Calculated properties

Within harmonic phonons (r²SCAN, with PBEsol+U's Born charges), lithium iron molybdenum oxide (Li3FeMoO5) in P1, No. 1 is found to have a ratio of the lowest phonon gap's upper edge to its lower (1 if there is no gap) by r2SCAN of 1, a top of the phonon spectrum by r2SCAN of 746 cm⁻¹, a lowest optical phonon at Γ (negative if imaginary) by r2SCAN of 101 cm⁻¹ and a harmonic heat capacity at 298 K by r2SCAN of 187 J/(mol K). Within r²SCAN+rVV10, harmonic, Zn2Se3O7 in P1, No. 1 is found to have a ratio of the lowest phonon gap's upper edge to its lower (1 if there is no gap) by r2SCAN of 1.09, a zero-point energy by r2SCAN of 62.3 meV per atom and a vibrational entropy at 298 K by r2SCAN of 295 J/(mol K). CsBi2ClF6 in Imm2 was studied in r²SCAN+rVV10, harmonic, where its ratio of the lowest phonon gap's upper edge to its lower (1 if there is no gap) by r2SCAN equals 1.04, its zero-point energy by r2SCAN equals 35.8 meV per atom and its vibrational entropy at 298 K by r2SCAN equals 346 J/(mol K). barium silver oxide (BaAgO2) in P4/mmm, No. 123 was studied in r²SCAN, harmonic, where its ratio of the lowest phonon gap's upper edge to its lower (1 if there is no gap) by r2SCAN equals 1, its zero-point energy by r2SCAN equals 37.9 meV per atom, its vibrational entropy at 298 K by r2SCAN equals 123.2 J/(mol K) and its harmonic heat capacity at 298 K by r2SCAN equals 90.4 J/(mol K). Within r²SCAN, harmonic, Ba2PtIrN2 in P4/mmm is found to have a ratio of the lowest phonon gap's upper edge to its lower (1 if there is no gap) by r2SCAN of 1.23, a zero-point energy by r2SCAN of 46.8 meV per atom and a vibrational entropy at 298 K by r2SCAN of 202.2 J/(mol K). Within r²SCAN, harmonic, ZrYO2N in P63cm, No. 185 is found to have a ratio of the lowest phonon gap's upper edge to its lower (1 if there is no gap) by r2SCAN of 1.03, a zero-point energy by r2SCAN of 64.7 meV per atom and a vibrational entropy at 298 K by r2SCAN of 94.0 J/(mol K). Within r²SCAN, harmonic, ordered Mg0.8Hg0.2O in R-3m, No. 166 is found to have a ratio of the lowest phonon gap's upper edge to its lower (1 if there is no gap) by r2SCAN of 1, a zero-point energy by r2SCAN of 67.8 meV per atom and a vibrational entropy at 298 K by r2SCAN of 34.4 J/(mol K). LiBF4 in I41/a was studied in r²SCAN+rVV10, harmonic, where its ratio of the lowest phonon gap's upper edge to its lower (1 if there is no gap) by r2SCAN equals 1.09, its zero-point energy by r2SCAN equals 84.6 meV per atom and its vibrational entropy at 298 K by r2SCAN equals 112.8 J/(mol K).